Calculated properties

compound & space group & theory & density of states at the Fermi level with spin-orbit coupling [per eV per atom] \\
\hline
YNi$_2$Sn$_2$ & I4/mmm, tetragonal & r²SCAN & 0.63 \\